Crystal	Symmetry	Case	Functional	Remark	Result
MgMn4Cr2O12	C2	-	r2SCAN+U+rVV10	-	site-averaged Cr spin moment (incl. induced contributions) 3 Bohr magnetons
InTeCl	P21/c	-	r2SCAN+rVV10	-	atomic volume 30.9 A^3/atom
CuGaTiSe3	Cmcm	-	DFT (r2SCAN)	-	main component Vzz of the EFG tensor at Ga 0.76 ×10²¹ V/m²; (Vxx − Vyy)/Vzz at the Ga site 0.05; Ga NQCC (absolute value) 3.14 MHz; highest zero-field quadrupole resonance frequency of the Ga nuclei 1.57 MHz; main component Vzz of the EFG tensor at Cu -0.29 ×10²¹ V/m²; (Vxx − Vyy)/Vzz at the Cu site 0.21
CuAu-I ordered In₀.₅Ga₀.₅As	-	Te at the As position paired with Si at the In position (Te_As–Si_In), alloy in an ordered configuration	hybrid DFT (HSE06)	-	spin magnetic moment in the +2 charge state 0 Bohr magnetons
BiAlO₃	R3̄	-	hybrid DFT (HSE06)	-	calculated band-gap energy 4.07 eV
Mg₄Sb₂O₉	P3̄c1	W at the Sb position (W_Sb)	DD-RSH-CAM	further charges may be stable	trap level Et − Ev (+/0) 4.89 eV
YMn3Al4O12	Im-3	at 600 K	r2SCAN+U	-	wavenumber below which modes carry 50% of the heat in a polycrystal with 100 nm grains 112 cm⁻¹; wavenumber below which modes carry 90% of the heat in a polycrystal with 100 nm grains 481 cm⁻¹
orthorhombic GeS2	Fdd2	(100) surface, ending in half a plane of Ge over S	r2SCAN+rVV10	-	filled surface-state level above Ev 0.88 eV; average surface stress (fxx + fyy)/2 (positive in tension) 0.0 N/m